Computed values

compound & symmetry & functional & result \\
\hline
hexagonal Ag$_{6}$Zn$_{6}$Ga & P6/mmm & r²SCAN & formation energy relative to the convex hull 57 meV atom⁻¹; atomization energy per atom 2.21 eV/atom; N(E$_{F}$) 0.25 per eV per atom; unenhanced Sommerfeld coefficient γ 7.5 mJ/(mol K²); ρ 8.72 g cm⁻³ \\
monoclinic Cs$_{2}$YPaSe$_{4}$ & P2/m & r²SCAN+rVV10 & formation energy relative to the convex hull 16 meV atom⁻¹; atomization energy per atom 4.73 eV/atom; N(E$_{F}$) 0.50 per eV per atom; unenhanced Sommerfeld coefficient γ 9.36 mJ/(mol K²); ρ 5.77 g cm⁻³; E$_{form}$ (SOC) -1.781 eV/atom \\
Y3RuGa & Fmmm & r²SCAN & formation energy relative to the convex hull 46 meV atom⁻¹; atomization energy per atom 4.76 eV/atom; N(E$_{F}$) 0.49 per eV per atom; unenhanced Sommerfeld coefficient γ 5.75 mJ/(mol K²); ρ 6.10 g cm⁻³ \\
rhombohedral YSc$_{2}$MgRh$_{4}$ & R-3m & r²SCAN & formation energy relative to the convex hull 27 meV atom⁻¹; atomization energy per atom 5.35 eV/atom; N(E$_{F}$) 0.30 per eV per atom; unenhanced Sommerfeld coefficient γ 5.60 mJ/(mol K²); ρ 7.54 g cm⁻³ \\
BaPd6Sb4 & P-6m2 & r²SCAN & formation energy relative to the convex hull 73 meV atom⁻¹; atomization energy per atom 3.92 eV/atom; N(E$_{F}$) 0.42 per eV per atom; unenhanced Sommerfeld coefficient γ 11.0 mJ/(mol K²); ρ 9.37 g cm⁻³; E$_{form}$ (SOC) -0.566 eV/atom \\
MgTi4N5 & Immm & r²SCAN & formation energy relative to the convex hull 7 meV atom⁻¹; atomization energy per atom 6.24 eV/atom; N(E$_{F}$) 0.30 per eV per atom; unenhanced Sommerfeld coefficient γ 7.0 mJ/(mol K²); ρ 4.99 g cm⁻³ \\
orthorhombic Nb$_{3}$Rh$_{3}$Pt$_{2}$ & Pmmm & r²SCAN & formation energy relative to the convex hull 33 meV atom⁻¹; atomization energy per atom 6.49 eV/atom; N(E$_{F}$) 0.57 per eV per atom; unenhanced Sommerfeld coefficient γ 10.80 mJ/(mol K²); ρ 13.2 g cm⁻³; E$_{form}$ (SOC) -0.611 eV/atom \\
monoclinic Y$_{4}$NiGa & P2$_{1}$/m & r²SCAN & formation energy relative to the convex hull 71 meV atom⁻¹; atomization energy per atom 4.33 eV/atom; N(E$_{F}$) 0.78 per eV per atom; unenhanced Sommerfeld coefficient γ 10.98 mJ/(mol K²); ρ 5.12 g cm⁻³ \\
orthorhombic CaAg$_{5}$Zn$_{7}$ & Imm2 & r²SCAN & formation energy relative to the convex hull 87 meV atom⁻¹; atomization energy per atom 2.13 eV/atom; N(E$_{F}$) 0.33 per eV per atom; unenhanced Sommerfeld coefficient γ 10.3 mJ/(mol K²); ρ 7.68 g cm⁻³ \\
orthorhombic SrRh$_{2}$Ge & Cmcm & r²SCAN & formation energy relative to the convex hull 0.0 meV atom⁻¹; atomization energy per atom 4.80 eV/atom; N(E$_{F}$) 0.22 per eV per atom; unenhanced Sommerfeld coefficient γ 2.08 mJ/(mol K²); ρ 7.67 g cm⁻³ \\
monoclinic MgPd$_{4}$Bi & C2/m & r²SCAN & formation energy relative to the convex hull 61 meV atom⁻¹; atomization energy per atom 3.77 eV/atom; N(E$_{F}$) 0.44 per eV per atom; unenhanced Sommerfeld coefficient γ 6.24 mJ/(mol K²); ρ 10.82 g cm⁻³; E$_{form}$ (SOC) -0.338 eV/atom \\
rhombohedral Y$_{2}$Ti$_{2}$Co$_{15}$ & R-3m & r²SCAN & formation energy relative to the convex hull 27 meV atom⁻¹; atomization energy per atom 4.78 eV/atom; N(E$_{F}$) 0.62 per eV per atom; unenhanced Sommerfeld coefficient γ 27.7 mJ/(mol K²); ρ 7.77 g cm⁻³ \\
triclinic Mg$_{4}$Ga$_{2}$Al & P-1 & r²SCAN & formation energy relative to the convex hull 82 meV atom⁻¹; atomization energy per atom 2.35 eV/atom; N(E$_{F}$) 0.35 per eV per atom; unenhanced Sommerfeld coefficient γ 5.81 mJ/(mol K²); ρ 3.15 g cm⁻³ \\
tetragonal Th$_{4}$Si$_{2}$AsSe & I4/mmm & r²SCAN+rVV10 & formation energy relative to the convex hull 7 meV atom⁻¹; atomization energy per atom 6.36 eV/atom; N(E$_{F}$) 0.57 per eV per atom; unenhanced Sommerfeld coefficient γ 10.80 mJ/(mol K²); ρ 8.75 g cm⁻³; E$_{form}$ (SOC) -1.259 eV/atom \\
orthorhombic BaIrZn$_{3}$ & Imma & r²SCAN & formation energy relative to the convex hull 0.0 meV atom⁻¹; atomization energy per atom 3.12 eV/atom; N(E$_{F}$) 0.37 per eV per atom; unenhanced Sommerfeld coefficient γ 4.35 mJ/(mol K²); ρ 7.76 g cm⁻³; E$_{form}$ (SOC) -0.401 eV/atom \\
tetragonal Co$_{4}$Ni$_{15}$Pt & P4/mmm & r²SCAN & formation energy relative to the convex hull 24 meV atom⁻¹; atomization energy per atom 4.72 eV/atom; N(E$_{F}$) 1.05 per eV per atom; unenhanced Sommerfeld coefficient γ 49.4 mJ/(mol K²); ρ 10 g cm⁻³; E$_{form}$ (SOC) -0.005 eV/atom \\